First-principles data

Within DFT (PBEsol), rhombohedral FeF3 [R-3c] is found to have a cell volume (hexagonal axes) of 314.3 Å³, a number of atoms in the cell of 24 and a volume per atom of 13.10 Å³.